Calculated properties

According to r2SCAN+rVV10, from the elastic constants, MgAl38SiSb40 (P-42m) has a polycrystalline P-wave velocity V$_{P}$ of 4.66 km/s, a polycrystalline transverse sound velocity of 2.53 km/s and an elastic Debye temperature of 271 K. According to r2SCAN, yttrium iridium aluminum silicide (Y$_{3}$IrAl$_{3}$Si$_{2}$) (P$\bar{6}$2m, hexagonal) has a 11 component of the elastic stiffness tensor in Voigt notation of 181 GPa, a 12 component of the elastic stiffness tensor in Voigt notation of 54.0 GPa, a 13 component of the elastic stiffness tensor in Voigt notation of 68.5 GPa, a 33 component of the elastic stiffness tensor in Voigt notation of 219 GPa and a 44 component of the elastic stiffness tensor in Voigt notation of 106 GPa. At the r2SCAN+D3(BJ) level, tin platinum telluride (SnPt$_{3}$Te$_{8}$) (C2/m, monoclinic) shows an average distance from the Te site to its 3 nearest neighbors of 2.764 Å. At the HSE06 level, Li$_{47}$TcO$_{23}$N (Pm, monoclinic) shows a calculated electronic band gap of 2.66 eV. At the r2SCAN level, rubidium silver oxide (Rb$_{6}$Ag$_{2}$O) (P6$_{3}$mc, hexagonal) shows an EFG V$_{zz}$ (O) of 0.12 ×10²¹ V/m², an EFG asymmetry parameter η at the O site of 0.00, a magnitude of e²qQ/h at the O site of 0.074 MHz and a highest pure quadrupole resonance frequency of oxygen of 0.022 MHz. At the r2SCAN+rVV10 with HSE06 band edges level, the cubic GeTe (100)/cubic Ge (110) interface, lattice match 3 shows a valence band step from Ge to GeTe of -0.139 eV and a conduction band step from Ge to GeTe of -0.528 eV. At the r2SCAN level, SrCa$_{3}$Mg$_{8}$ intermetallic (R3m, rhombohedral) shows a worst-axis ρ$_{0λ}$ of 14.9 ×10⁻¹⁶ Ω m². At the r2SCAN+rVV10 level, strontium lanthanum aluminum nitride (SrLa$_{2}$AlN) (P4/mmm, tetragonal) shows a magnitude of e²qQ/h at the La site of 141 MHz, a highest pure quadrupole resonance frequency of lanthanum of 30.1 MHz, an EFG V$_{zz}$ (Al) of 0.49 ×10²¹ V/m², an EFG asymmetry parameter η at the Al site of 0.00, a magnitude of e²qQ/h at the Al site of 1.73 MHz and a highest pure quadrupole resonance frequency of aluminum of 0.518 MHz. At the HISS level, silver sulfide (Ag$_{2}$S) (P2$_{1}$2$_{1}$2$_{1}$, orthorhombic) shows a calculated min. direct gap of 0.390 eV. Experimentally, Ag2S (α, acanthite, P21/c) has a band gap of 0.9 eV (300 K, direct). At the r2SCAN level, Ba$_{2}$Ir$_{2}$In intermetallic (C2/c, monoclinic) shows an average Ba Bader charge of 1.18 e, an average Ir Bader charge of -1.24 e and an average In Bader charge of 0.13 e. At the r2SCAN level, ErRhIn intermetallic (P$\bar{6}$2m, hexagonal) shows an erbium 5d density of states at the Fermi energy per eV per erbium atom of 0.59, a rhodium 4d density of states at the Fermi energy per eV per rhodium atom of 0.41, an indium 5s density of states at the Fermi energy per eV per indium atom of 0.039 and an indium 5p density of states at the Fermi energy per eV per indium atom of 0.53. According to PBEsol+DMFT, chromium iridium telluride (CrIrTe) (Cmcm, orthorhombic) (at 2 GPa) has a maximum dynamically screened moment of a d shell in the paramagnetic state of 0.240 μ_B, a maximum equal-time d-shell moment of 2.000 μ_B and a ratio of the quasiparticle effective mass to the band mass of 1.240.